compound, symmetry, method, remark, result
Hg2SeTe, I-42m, MACE-MPA-0 (machine-learned potential), -, ΔE relative to the P-4m2 ordered structure (33% unlike pairs) -1.614 meV atom⁻¹
O5Sc2Sn, "Cmc2_1, No. 36", HSE, without LO-TO splitting, highest phonon wavenumber at q = 0 (without LO–TO splitting) 719 cm-1